Computed values

Within HSE06 with spin-orbit coupling where it matters, averaged at 300 K, over all directions, MgBe₂Te₃ (Cmc2₁) (carriers: holes) is found to have a mean hole mass in HSE06 of 0.55 mₑ.